First-principles data

formula & symmetry & method & density [g/cm³] & cohesive energy [eV/atom] \\
\hline
tetragonal NbCo$_{3}$Pd$_{4}$ & P4/mmm & DFT (r2SCAN) & 10.46 & 4.71 \\